Simulation summary

| Formula | Symmetry | Theory | Magnetic moment [μB per formula unit] |
|---|---|---|---|
| orthorhombic SnSi7 | Cmcm, No. 63 | r2SCAN+rVV10 | 0.00 |
| K2Pd3S4 | Fmmm | r2SCAN | 0.00 |